We ran DFT-r2SCAN on InIrTi in C2/m and found that its PDOS(EF) of titanium 3d orbitals per eV per atom of Ti is 0.72, its PDOS(EF) of iridium 5d orbitals per eV per atom of Ir is 0.31, its PDOS(EF) of indium 5s orbitals per eV per atom of In is 0.10 and its PDOS(EF) of indium 5p orbitals per eV per atom of In is 0.45.

We ran r2SCAN+rVV10 on Ba2MgPt3Sb4 in P-4m2 and found that its DOS at EF with SOC is 0.28 per eV per atom.

We ran DFT-r2SCAN on F3H2Na in Pnma and found that its E above hull is 0.0 meV/atom, its E_coh is 3.56 eV per atom and its D_calc is 2.09 g cm⁻³.

We ran DFT (LDA) on triclinic rubrene (C42H28) (remark: doubtful) and found that its electron effective mass m* is 5.34 m_e.

We ran DFT-PBEsol on BaCdO6Pt2 in Amm2 and found that its lowest optical phonon frequency at Γ (imaginary shown as negative) is 57.63 cm^-1.

We ran DFT-r2SCAN on CdSe5Zn4 in I-4m2 and found that its mean on-site interatomic force constant (IFC) for Cd is 96 N/m, its mean on-site interatomic force constant (IFC) for Zn is 96 N/m and its mean on-site interatomic force constant (IFC) for Se is 133 N/m.

We ran rVV10 on Ga substituting for Sn (site 1 of 2) in Sn2PtS3Se3 in P3m1 (12.5% Ga) (remark: doubtful: the moment doesn't fit the electron count, so bands are partly filled on this k-mesh) and found that its calculated HOMO-LUMO energy gap ΔEHL is 0.000 eV.

We ran OFR2 on gold incorporated on the tungsten sublattice (Au_W) in hexagonal CW in P-6m2 (1 of 18 replaced) and found that its density of states N(E) averaged over approximately EF ± 0.4 eV is 0.219 states/eV per atom.

We ran r2SCAN + SOC on CaCuP in P63/mmc (remark: The undoped crystal's own electrons and holes change the coefficient by 10 μV/K or more up to 10¹⁹ per cm³ at 300 K, up to 10²⁰ at 600 K and up to 10²⁰ at 900 K, and the second set's often at heavier doping and lower temperature too. Those values hang on the overlap, and on giving electrons and holes the same relaxation time. r2SCAN can close a real gap. HSE06 gives these bands a gap of 0.40 eV) and found that its conductivity-to-relaxation-time ratio (undoped, a direction, 300 K) is 6.6 ×10¹⁸ per Ω m s, its conductivity-to-relaxation-time ratio (undoped, a direction, 600 K) is 14 ×10¹⁸ per Ω m s, its conductivity-to-relaxation-time ratio (undoped, a direction, 900 K) is 23 ×10¹⁸ per Ω m s, its relaxation-time-normalized electrical conductivity of the undoped crystal parallel to the c axis at 300 K is 1.9 ×10¹⁸ per Ω m s, its relaxation-time-normalized electrical conductivity of the undoped crystal parallel to the c axis at 600 K is 4.0 ×10¹⁸ per Ω m s and its relaxation-time-normalized electrical conductivity of the undoped crystal parallel to the c axis at 900 K is 6.7 ×10¹⁸ per Ω m s.

We ran r2SCAN+rVV10 on S2SeY2 in Immm and found that its first moment of the normalized yttrium partial phonon density of states is 149 cm^-1, its first moment of the normalized selenium partial phonon density of states is 124 cm^-1 and its first moment of the normalized sulfur partial phonon density of states is 238 cm^-1.

When Ac2CuOsO8 in P-1 is calculated with r2SCAN shifted to the HSE06 gap, the calculated absorption onset energy minus bandgap is 0.06 eV, the absorption threshold for vertical transitions at α = 10 μm⁻¹ is 1.04 eV and the ideal solar cell efficiency for a 0.5 μm thick absorber with direct absorption only is 29.2 %.

When O5PW in C2/c is calculated with r2SCAN+U shifted to the HSE06 gap, the refractive index n (λ → ∞) is 2.09, the optical permittivity ε_opt is 4.35, the refractive index at 589 nm is 2.11, the Δn(λ → ∞) is 0.361, the birefringence at 589 nm is 0.245 and the absorption threshold for vertical transitions at α = 1 μm⁻¹ is 1.32 eV.

We ran DFT-HSE06 on hexagonal O2SY2 in P-3m1 and found that its calculated minimum direct band gap is 4.39 eV.

When GeSi in P3m1 (pressure: 4.5 GPa) is calculated with DFT (LDA), the atomic volume is 19.6 Å³ per atom.

We ran DFT-r2SCAN on Ba2CuO6Te in C2/m and found that its electron density-of-states effective mass is 9.1 m_e, its conduction-band effective DOS at 300 K is 6.8e+20 per cm³, its energy difference from the first conduction band to the next with the same spin is 0.00 eV, its mh is 4.2 m_e, its hole DOS mass mdh is 4.1 m_e and its effective density of states in the valence band at 300 K is 2.1e+20 per cm³.

We ran DFT-r2SCAN on Ga8IrPt2 in C2/m and found that its ħω_p (intraband, unscreened) is 4.61 eV, its lowest principal unscreened plasma frequency is 3.99 eV, its ħω of the lowest plasmon is 15.13 eV, its solar absorptance of an opaque sample is 40 %, its fraction of daylight transmitted by a 10-nm-thick film is 23 % and its width of the photon-energy range with hyperbolic dispersion is 0.00 eV.

When BiO5SiTi in P-1 is calculated with r2SCAN+U+rVV10, the D_calc is 5.49 g cm⁻³ and the energy relative to competing phases is 74 meV/atom.

We ran DFT-r2SCAN on AlGa3Zn2 in P21/m and found that its width of the photon-energy range with hyperbolic dispersion is 0.00 eV and its ⟨ε2^inter⟩ (800–2500 nm) is 71.

When CuSe4Ta4Te4 in F-43m is calculated with DFT-r2SCAN, the intensity reflection coefficient at 450 nm is 32 %, the intensity reflection coefficient at 550 nm is 27 %, the intensity reflection coefficient at 633 nm is 30 % and the intensity reflection coefficient at 650 nm is 31 %.

When Na4Np3PuS8 in R-3m is calculated with DFT-r2SCAN, the avg. Bader charge (Na) is 0.87 e, the avg. Bader charge (Np) is 1.88 e, the avg. Bader charge (Pu) is 1.79 e and the avg. Bader charge (S) is -1.36 e.

When KS2V in C2/c is calculated with r2SCAN+rVV10, the closest V–S contact distance is 2.23 Å and the closest K–S contact distance is 3.34 Å.

When CrSe3 in P21/m is calculated with r2SCAN+rVV10, the dNN(Se–Se) is 2.31 Å and the closest Cr–Se contact distance is 2.50 Å.

When nitrogen incorporated on the antimony sublattice (N_Sb) in half-Heusler PtSbY is calculated with r2SCAN with HSE06 band edges, the number of unpaired spins in charge state 0 is 0.00 and the number of unpaired spins in charge state -1 is 1.

When Ga5Ni3Zr2 in Cmc21 is calculated with DFT-r2SCAN, the avg. Bader charge (Zr) is 1.56 e, the avg. Bader charge (Ni) is -0.86 e and the avg. Bader charge (Ga) is -0.11 e.

When Br6HfTl2 in R-3 is calculated with r2SCAN+rVV10, the mn* parallel to the (001) plane is 2.0 m_e and the effective mass of electrons along the crystallographic c axis is 1.7 m_e.

When AgNbO3 in Pbcm is calculated with DFT-HSE06, the ΔEf is -1.95 eV per atom.

We ran r2SCAN + SOC on CaN6Zr4 in Cmcm and found that its spin-splitting energy ΔE (VB) is 0.00 meV, its linear spin-splitting coefficient for holes is 0.00 eV Å, its conduction-band spin splitting is 0.00 meV and its conduction band spin splitting parameter αc is 0.00 eV Å.

When Ba3Hf4O12Sr in Amm2 is calculated with HSE06+BSE, the n_BSE(589 nm) is 2.164.

When PdRh8Y3 in R3m is calculated with DFT-r2SCAN, the 4d orbital population per Y atom (occupied states) is 1.9, the occupied Y 4d band center relative to the Fermi level is -2.48 eV, the 4d orbital population per Rh atom (occupied states) is 8.3, the occupied Rh 4d band center relative to the Fermi level is -2.46 eV, the 4d orbital population per Pd atom (occupied states) is 9.3 and the occupied Pd 4d band center relative to the Fermi level is -2.20 eV.

When alpha-B3BiO6 in C2 is calculated with DFT-r2SCAN, the Fröhlich coupling constant α for electrons is 2.61, the conduction-band polaron binding energy is 179 meV, the m*_pol (electron) is 1.5 m_e, the Fröhlich electron-phonon coupling parameter for holes is 4.75, the polaron binding energy for holes is 338 meV and the average energy of the polar longitudinal-optic modes is 66 meV.

When Be2F5K in C2 (uniaxially strained by +1% along [001]) is calculated with DFT-PBEsol, the strain-induced change in total energy is -0.028 meV/atom and the uniaxial stress (+ tensile, − compressive) is 0.197 GPa.

We ran DFT-r2SCAN on O9Sr4Ta2 in P-3c1 and found that its elastic tensor component C11 is 201 GPa, its elastic tensor component C12 is 112 GPa, its elastic tensor component C13 is 54.1 GPa, its elastic tensor component C33 is 149 GPa, its elastic tensor component C44 is 34.2 GPa and its elastic tensor component C14 is 9.4 GPa.